{"formula": "Zr6ZnGa", "sg": "P4/mmm", "xc": "DFT (r2SCAN)", "unit-cell volume (8 atoms) [Å³]": 163.9, "volume per atom [Å³]": 20.49}